First-principles data

| crystal | symmetry | method | V/N [Å3/atom] |
|---|---|---|---|
| tetragonal AgZrNO | P4/mmm | r2SCAN | 12.3 |
| orthorhombic LiZr2N3 | Cmcm | HSE06 | 13.7 |